DFT results

HSE06 run on tetragonal CsPb2Cl5 (I4/mcm), (001) surface, ending in half a plane of Cs over 2 Cl, from the bulk band edges finished: surface ionization energy = 5.93 eV
HSE06 run on Ca2Ti3O8 (C2/m), (31-1) surface plane, top layer 2 O, then Ti, from the bulk band edges finished: surface ionization energy = 7.56 eV
r2SCAN run on Na2MgCl4 (Pbam), (111) surface plane, top layer 2 Cl, then Na, from the bulk band edges finished: surface ionization energy = 7.49 eV
HSE06 run on Y5Co2O12 (P1), (010) surface, ending in 2 Y over 4 O, from the bulk band edges finished: surface ionization energy = 4.64 eV
r2SCAN run on scheelite ZrGeO4, (001) surface plane finished: surface ionization energy = 7.82 eV
r2SCAN run on alpha-YSF (P4/nmm), (001) surface plane, top layer S, then Y, from the bulk band edges finished: surface ionization energy = 6.90 eV
r2SCAN run on alpha-quartz SiO2, (0001) surface plane, top layer O, then Si, from the bulk band edges finished: surface ionization energy = 10.48 eV; vs observed: SiO2 (amorphous): surface ionisation energy = 9.4 eV
r2SCAN run on RuGa3 (P42/mnm), (100) surface plane, top layer RuGa2, then RuGa2, from the bulk band edges finished: surface ionization energy = 4.58 eV
r2SCAN+rVV10 run on Ta2O5 (C2/m), (001) surface plane finished: surface ionization energy = 9.16 eV
HSE06 run on MgZnO2 (I-42d), (110) surface plane, top layer MgZnO2, then MgZnO2, from the bulk band edges finished: surface ionization energy = 6.82 eV
r2SCAN run on Al2GeS (I-42d), (110) surface plane finished: surface ionization energy = 5.22 eV
r2SCAN run on NaAlSe2 (C2/c), (010) surface plane, t_film = 8.8 Å finished: surface ionization energy = 6.18 eV